Simulation summary

Cu4MnTe4 (I-42m, no. 121) by PET-OMat-S (machine-learned potential) → GH 16.05 GPa, Young's modulus E in the Hill approximation 43.62 GPa, elastic stiffness coefficient c11 64.52 GPa, elastic stiffness coefficient c12 43.48 GPa, elastic stiffness coefficient c13 43.94 GPa, elastic stiffness coefficient c33 71.58 GPa
NbCuAl (Imma, no. 74), in the ZrCuAl lattice by r2SCAN → GH 75.66 GPa, Young's modulus E in the Hill approximation 181.3 GPa, Poisson's ratio (Voigt–Reuss–Hill average) 0.198, isotropic aggregate VP 5.672 km/s, polycrystalline shear wave velocity 3.479 km/s, Debye temperature ΘD from the average sound velocity 451.4 K
Nb2Ni (I4/mcm, no. 140) by PET-OMat-S (machine-learned potential) → GH 58.36 GPa, Young's modulus E in the Hill approximation 158.5 GPa, elastic stiffness coefficient c11 261.2 GPa, elastic stiffness coefficient c12 152.5 GPa, elastic stiffness coefficient c13 139.6 GPa, elastic stiffness coefficient c33 289.2 GPa
TiSnSe4 (P2221, no. 17) by PET-MAD-S 1.6 (machine-learned potential) → GH 9.73 GPa, Young's modulus E in the Hill approximation 23.79 GPa, Poisson's ratio (Voigt–Reuss–Hill average) 0.222, isotropic aggregate VP 2.498 km/s, polycrystalline shear wave velocity 1.492 km/s, Debye temperature ΘD from the average sound velocity 157.3 K
PuGaSn (P6/mmm, no. 191), 1:1 superlattice by PET-OMat-S (machine-learned potential) → GH 17.01 GPa, Young's modulus E in the Hill approximation 46.41 GPa, elastic stiffness coefficient c11 78.11 GPa, elastic stiffness coefficient c12 65.69 GPa, elastic stiffness coefficient c13 40.60 GPa, elastic stiffness coefficient c33 70.80 GPa
CaMnF6 (P312, no. 149) by PBEsol → GH 19.18 GPa, Young's modulus E in the Hill approximation 50.30 GPa, elastic stiffness coefficient c11 56.79 GPa, elastic stiffness coefficient c12 28.91 GPa, elastic stiffness coefficient c13 38.57 GPa, elastic stiffness coefficient c33 91.70 GPa
CuInSnTe4 (I-4, no. 82) by MACE-MPA-0 (machine-learned potential) → GH 13.30 GPa, Young's modulus E in the Hill approximation 33.82 GPa, elastic stiffness coefficient c11 33.24 GPa, elastic stiffness coefficient c12 17.63 GPa, elastic stiffness coefficient c13 20.91 GPa, elastic stiffness coefficient c33 37.70 GPa
Na2YBiTe2Se2 (P2/m) by PET-MAD-S 1.6 (machine-learned potential) → GH 20.66 GPa, Young's modulus E in the Hill approximation 51.13 GPa, highest phonon frequency at q = 0 for the cell used in the calculation 185.0 cm^-1, alloy formation enthalpy from the P2/m parent compounds Na2YBiSe4 and Na2YBiTe4 18.00 meV per atom, Poisson's ratio (Voigt–Reuss–Hill average) 0.237, isotropic aggregate VP 3.364 km/s
WMo3 (Fm-3m), at 5 GPa by HSE06 → GH 160.2 GPa, Young's modulus E in the Hill approximation 411.8 GPa, elastic stiffness coefficient c11 590.5 GPa, elastic stiffness coefficient c12 185.0 GPa, elastic stiffness coefficient c44 136.7 GPa, Poisson's ratio (Voigt–Reuss–Hill average) 0.286
NbMo2Ir (Ama2, no. 40) by PET-OMAD-S (machine-learned potential) → GH 96.95 GPa, Young's modulus E in the Hill approximation 258.1 GPa, Poisson's ratio (Voigt–Reuss–Hill average) 0.331, isotropic aggregate VP 5.501 km/s, polycrystalline shear wave velocity 2.763 km/s, Debye temperature ΘD from the average sound velocity 369.3 K
ErZrCo2 (P4/mmm, no. 123) by MACE-MPA-0 (machine-learned potential) → GH 44.61 GPa, Young's modulus E in the Hill approximation 117.7 GPa, elastic stiffness coefficient c11 184.4 GPa, elastic stiffness coefficient c12 71.61 GPa, elastic stiffness coefficient c13 70.80 GPa, elastic stiffness coefficient c33 180.8 GPa
AgPbP (R3m, no. 160) by PET-OMat-S+D3(BJ) (machine-learned potential) → GH 11.28 GPa, Young's modulus E in the Hill approximation 30.76 GPa, elastic stiffness coefficient c11 52.18 GPa, elastic stiffness coefficient c12 13.28 GPa, elastic stiffness coefficient c13 23.38 GPa, elastic stiffness coefficient c33 166.0 GPa
BaSrPCl (R3m) by PBEsol → GH 18.37 GPa, Young's modulus E in the Hill approximation 46.30 GPa, elastic stiffness coefficient c11 62.87 GPa, elastic stiffness coefficient c12 20.81 GPa, elastic stiffness coefficient c13 21.29 GPa
TiW2Mo4Al (R3m, no. 160), R3m configuration, 75% heteroatomic pairs by EAM (force field) → GH 93.53 GPa, Young's modulus E in the Hill approximation 243.9 GPa, highest phonon frequency at q = 0 for the cell used in the calculation 280.9 cm^-1, energy per atom referenced to the R-3m-ordered phase with 100% unlike pairs -32.65 meV per atom, Poisson's ratio (Voigt–Reuss–Hill average) 0.304, isotropic aggregate VP 5.612 km/s
Ta6ON5 (I4/mmm, no. 139) by SevenNet-0 (machine-learned potential) → GH 95.72 GPa, Young's modulus E in the Hill approximation 256.6 GPa, elastic stiffness coefficient c11 372.1 GPa, elastic stiffness coefficient c12 212.4 GPa, elastic stiffness coefficient c13 188.4 GPa, elastic stiffness coefficient c33 499.7 GPa
Sc6Se5 (C2/m, no. 12) by PET-OMat-S (machine-learned potential) → GH 26.85 GPa, Young's modulus E in the Hill approximation 70.85 GPa, Poisson's ratio (Voigt–Reuss–Hill average) 0.319, isotropic aggregate VP 4.664 km/s, polycrystalline shear wave velocity 2.403 km/s, Debye temperature ΘD from the average sound velocity 287.8 K